Simulation summary

vdW-DF3-opt1 run on AsTe2 (space group C2/m) finished: conventional cell volume = 336.8 Å³, number of formula units Z = 4, volume per atom = 28.07 Å³
r2SCAN run on Na2PdH2 (space group I4/mmm) finished: volume of the unit cell (10 atoms) = 141.1 Å³, volume per atom = 14.11 Å³
HSE06+D3 run on PbMgI4 (space group C2/m) finished: volume of the unit cell = 438.7 Å³, number of atoms in the cell = 12
r2SCAN run on La4ThSb5 (space group I4/m, tetragonal) finished: cell volume V (20 atoms) = 691.6 Å³
LDA run on BaNi2PAs (space group I4mm, tetragonal) finished: unit cell volume (Z = 2) = 178.6 Å³, volume per atom = 17.86 Å³
r2SCAN run on Ba4Zr3S10 (space group I4/mmm) finished: conventional cell volume = 901.7 Å³, number of formula units Z = 2, volume per atom = 26.52 Å³
PBE run on MoSi (space group P213, cubic) finished: volume of the conventional unit cell (Z = 4) = 115.8 Å³
r2SCAN+U run on Fe3Cr3O8 (space group C2/m) finished: volume of the conventional unit cell (28 atoms) = 298.2 Å³
MS2 run on PtNiCu2Al4 (space group Pmmm, orthorhombic) finished: unit cell volume = 103.2 Å³, number of formula units Z = 1, volume per atom = 12.90 Å³
r2SCAN run on ZnGa2STe3 (space group P1, triclinic) finished: cell volume (Z = 1) = 198.3 Å³, volume per atom = 28.32 Å³
r2SCAN run on As (arsenic) (space group R-3m, rhombohedral) finished: conventional cell volume (hexagonal axes) = 170.7 Å³, number of atoms in the cell = 6
r2SCAN run on double perovskite Rb2LiYBr6 finished: volume of the unit cell (Z = 4) = 1320 Å³, volume per atom = 32.99 Å³
r2SCAN run on PtAl6 (space group C2/m, monoclinic) finished: unit cell volume (14 atoms) = 215.6 Å³
PBEsol run on Ag8GeS6 (space group Pna21) (remark: it relaxed far from the starting structure) finished: cell volume (Z = 4) = 1149 Å³, volume per atom = 19.15 Å³
r2SCAN run on CaIrPtSi2 (space group I-4m2) finished: unit-cell volume = 167.7 Å³, number of atoms in the cell = 10
PBEsol run on Ag2CdNI (space group P4/mmm) finished: conventional cell volume = 95.18 Å³, number of atoms in the cell = 5
PBEsol run on InGaAlN3 (space group Cc) finished: conventional cell volume (24 atoms) = 293.1 Å³
PET-OMAD-S (machine-learned potential) run on Ti2GeSi3 (space group P4/mmm, tetragonal) finished: volume of the conventional unit cell = 172.5 Å³, number of formula units Z = 2, volume per atom = 14.37 Å³
r2SCAN run on LiLa2ScS5 (space group Cmc21, orthorhombic) finished: volume of the conventional unit cell = 774.4 Å³, number of atoms in the cell = 36, volume per atom = 21.51 Å³
r2SCAN run on tetragonal Zr2Cu finished: cell volume V = 115.9 Å³, number of formula units Z = 2
rigid-ion Morse (force field) run on ordered Mg0.5Zn0.5O (space group Cm, monoclinic) finished: conventional cell volume (24 atoms) = 284.2 Å³
r2SCAN+U run on LaNiPuO6 (space group P-31c, trigonal) finished: unit cell volume (Z = 2) = 255.6 Å³
vdW-DF3-opt1 run on WRu2In (space group P4/mmm, tetragonal) finished: volume of the unit cell = 62.38 Å³, number of formula units Z = 1
vdW-DF-C09 run on YAl3P4 (space group Cm, monoclinic) finished: unit cell volume (16 atoms) = 370.0 Å³